Calculated properties

Au5Mn (Amm2) | SOGGA | magnetic moment per formula unit: 0.00 μB
AlMn3Sc2 (C2) | r2SCAN meta-GGA | magnetic moment per formula unit: 0.00 μB
Ti2EuSrO5 (P4/mmm) | r2SCAN meta-GGA (remark: the magnetic order is undecided) | magnetic moment per formula unit: 7.04 μB
cesium strontium iodide (Cmcm) | DFT (PBE) | magnetic moment per formula unit: 0.00 μB
Al5PdFeSr (Imm2) | r2SCAN meta-GGA | magnetic moment per formula unit: 2.21 μB
brown phase CuNd2BaO5 | r2SCAN meta-GGA (remark: 4f moments left out) | magnetic moment per formula unit: 1.00 μB
TiFeNaTe3 (P-1) | r2SCAN meta-GGA | magnetic moment per formula unit: 0.00 μB
NiEr2BaO5 (Immm) | HSEsol (remark: other calculations of this phase find no net moment) | magnetic moment per formula unit: 8.00 μB